Simulation summary

Task: estimate the r²SCAN result for GaSc<sub>2</sub>La in P4/mmm.
Answer: magnetic moment 0.00 μB per formula unit

Task: estimate the GGA-PBEsol result for Pt<sub>5</sub>Co<sub>2</sub>Fe in Cm (remark: another spin order may be lower).
Answer: total magnetic moment per formula unit 8.43 μB

Task: estimate the r²SCAN result for LaCa<sub>3</sub>Li<sub>3</sub>N<sub>4</sub> in Pm.
Answer: net moment m per formula unit 0.00 μB

Task: estimate the GGA-PBEsol result for Sr2CoMoO6 in I4/m (remark: other calculations of this phase find no net moment).
Answer: total spin moment 3.00 μB/formula unit

Q: What does HSEsol give for La11YAu12Bi16 in P-4?
A: The total spin moment is 0.00 μB/formula unit.

Task: estimate the r²SCAN result for LiMn2Al8 in Pbam.
Answer: net magnetic moment 4.12 μB per formula unit

Q: What does r²SCAN give for MnRu6Al in P4/mmm (remark: doubtful)?
A: The magnetic moment is 0.43 μB per formula unit.

Q: What does r²SCAN give for NiLa<sub>4</sub>Te in P2<sub>1</sub>/m?
A: The magnetic moment is 0.00 μB/formula unit.

Task: estimate the GGA-PBEsol result for Ti<sub>2</sub>N in Cmcm.
Answer: magnetic moment 0.00 μB per formula unit

Task: estimate the SCAN result for AuFeSe2 in R3m (remark: another spin order may be lower).
Answer: magnetic moment 4.17 μB/formula unit

Q: What does r²SCAN give for AuGaO2 in I-4m2?
A: The net moment is 0.00 μB/formula unit.

Task: estimate the SOGGA result for Mn3CoSn4 in P4/mmm (remark: another spin order may be lower).
Answer: magnetic moment 9.27 μB per formula unit

Task: estimate the revTPSS result for Ni2HfGa in Fm-3m.
Answer: net magnetic moment 0.00 μB per formula unit

Q: What does r2SCAN+D4 give for Sb<sub>2</sub>Te<sub>2</sub>S in R-3m?
A: The magnetic moment per formula unit is 0.00 μB.

Task: estimate the GGA-PBEsol result for TaTiMn4B2 in Amm2 (remark: another spin order may be lower).
Answer: magnetic moment per formula unit 1.00 μB

Q: What does GGA-PBEsol give for Be<sub>2</sub>Br<sub>3</sub>F in P-31m?
A: The total spin moment is 0.00 μB per formula unit.

Q: What does r²SCAN give for Zr<sub>5</sub>Al<sub>6</sub>Nd<sub>23</sub>N<sub>24</sub> in P-3m1 (remark: 4f moments left out)?
A: The net moment per formula unit is 0.00 μB.

Q: What does r²SCAN give for Ga<sub>2</sub>B in P-1?
A: The net moment m per formula unit is 0.00 μB.

Q: What does r2SCAN+U give for Cu5Cr2O10 in P-1?
A: The net moment per formula unit is 0.00 μB.

Task: estimate the r²SCAN result for Hf2TcRh in Fm-3m.
Answer: net magnetic moment 0.00 μB per formula unit

Task: estimate the r²SCAN result for Ca3Ce2NpN6 in C2/m.
Answer: magnetic moment 3.0 μB/formula unit

Q: What does r2SCAN+U give for Co<sub>2</sub>Ba<sub>2</sub>CsF<sub>11</sub> in I-4m2?
A: The net moment is 0.00 μB/formula unit.

Q: What does r²SCAN give for cubic MnRb<sub>2</sub>F<sub>6</sub>?
A: The total magnetic moment is 3.00 μB per formula unit.

Task: estimate the r2SCAN+rVV10 result for Y<sub>8</sub>C<sub>3</sub>I<sub>9</sub> in C2/m (remark: the magnetic order is undecided).
Answer: magnetic moment per formula unit 0.4 μB

Task: estimate the HSE06+D3 result for Pt<sub>2</sub>BP<sub>7</sub>F<sub>24</sub> in R3m.
Answer: total magnetic moment 0.00 μB/formula unit

Q: What does GGA-PBE give for BeMg<sub>2</sub>TeF<sub>4</sub> in I-42d?
A: The M<sub>tot</sub> is 0.00 μB per formula unit.

Q: What does WC give for Co3Pd in P-6m2?
A: The magnetic moment is 5.36 μB per formula unit.

Q: What does r2SCAN+rVV10 give for Zn<sub>2</sub>SrSb<sub>2</sub> in I4/mmm?
A: The M<sub>tot</sub> is 0.00 μB per formula unit.

Q: What does r2SCAN+rVV10 give for Cd<sub>4</sub>Mn<sub>3</sub>Sc<sub>2</sub> in Fmmm (remark: another spin order may be lower)?
A: The magnetic moment per formula unit is 10.32 μB.

Q: What does r²SCAN give for MnGdGe in P4/nmm?
A: The total spin moment is 7.9 μB/formula unit.

Q: What does r2SCAN+rVV10 give for Na2AgSb in F-43m?
A: The net magnetic moment is 0.00 μB/formula unit.

Q: What does r²SCAN give for CaCuP4O12 in C2/c?
A: The magnetic moment is 0.00 μB per formula unit.